First-principles data

Compound & Space group & Method & Remark & Result \\
\hline
Li$_{2}$C$_{2}$O$_{4}$·10H$_{2}$O & C2/m & r2SCAN+rVV10 & - & net moment 0.00 μB/formula unit \\
NbRuCoGa & F-43m & LAK & other calculations of this phase find no net moment & magnetic moment 1.00 μB per formula unit \\
SrGaP & Pnma & r²SCAN & - & magnetic moment 0.00 μB per formula unit \\
chalcopyrite silver aluminum sulfide & - & HSE & - & magnetic moment per formula unit 0.00 μB \\
LaMg$_{2}$P$_{2}$ & P$\bar{3}$m1 & GGA-PBEsol & - & total spin moment 0.00 μB/formula unit \\
Ca$_{2}$BCN & Cm & r2SCAN+rVV10 & - & total spin moment per formula unit 0.00 μB \\
CsCdPuS$_{3}$ & Cmcm & r2SCAN+rVV10 & - & net magnetic moment 5.00 μB/formula unit \\
Fe$_{2}$CoGa & F$\bar{4}$3m & LAK & - & magnetic moment 7.13 μB per formula unit \\
Sr2MgOsO6 & I4/m & r²SCAN & - & total spin moment per formula unit 2.0 μB \\
RbTlO$_{2}$ & I$\bar{4}$2d & r²SCAN & - & total magnetic moment 0.00 μB/formula unit \\
Ba$_{3}$TiO$_{5}$ & P3$_{1}$21 & HSE & - & net moment per formula unit 0.00 μB \\
antimony telluroiodide & P$\bar{4}$m2 & r2SCAN+D4 & - & magnetic moment 0.00 μB per formula unit \\
Co$_{9}$ZnGa$_{2}$ & P4/mmm & GGA-PBEsol & another spin order may be lower & magnetic moment per formula unit 12.48 μB \\
AgCoP$_{2}$Se$_{6}$ & C2/c & r2SCAN+rVV10 & - & net magnetic moment 0.00 μB/formula unit \\
AcTe$_{3}$S & P2$_{1}$/m & r2SCAN+rVV10 & - & total magnetic moment 0.00 μB per formula unit \\
ScCrO$_{4}$ & I4$_{1}$/amd & HSE & - & total spin moment per formula unit 1.00 μB \\
Ca2Fe7O11 & C2/m & r²SCAN & - & total magnetic moment per formula unit 0.00 μB \\
IrMoO$_{4}$ & Cmmm & rSCAN & not the ground state & magnetic moment per formula unit 1.07 μB \\
SrZnAl$_{3}$ & I4mm & r²SCAN & - & net moment per formula unit 0.00 μB \\
TaS$_{5}$ & P2$_{1}$/m & rev-vdW-DF2 & - & total magnetic moment 0.00 μB/formula unit \\
TlFeO2 & P1 & r²SCAN & - & total magnetic moment 0.00 μB/formula unit \\
chromium(III) fluoride & R$\bar{3}$c & LAK & other calculations of this phase find no net moment & net moment 3.0 μB/formula unit \\
Pb$_{2}$InI$_{5}$ & I4/mcm & r2SCAN+rVV10 & - & total magnetic moment 0.00 μB/formula unit \\
GdPtIn$_{4}$ & Pmma & PBE+U & another spin order may be lower & magnetic moment 7.31 μB/formula unit \\
CaLaPd6 & P4/mmm & r²SCAN & - & total magnetic moment 0.00 μB/formula unit \\
Ba2PuZrO6 & Fm-3m & r²SCAN & - & total spin moment 0.00 μB per formula unit \\
ZrFe$_{2}$Sb & P6$_{3}$/mmc & r²SCAN & not the ground state & magnetic moment per formula unit 4.17 μB \\
Sc$_{6}$Fe$_{2}$Pb & Immm & r²SCAN & - & magnetic moment 1.43 μB per formula unit \\
NaMoF$_{4}$ & P2$_{1}$/c & r²SCAN & - & net moment 0.00 μB/formula unit \\
Ag2ReICl5 & Imma & r2SCAN+rVV10 & - & magnetic moment per formula unit 0.00 μB \\
Ti$_{8}$CoZn$_{3}$ & P4/mmm & AM05 & - & net magnetic moment 0.01 μB/formula unit \\
K$_{2}$ZnTe$_{2}$ & Ibam & r2SCAN+rVV10 & - & total magnetic moment 0.00 μB/formula unit \\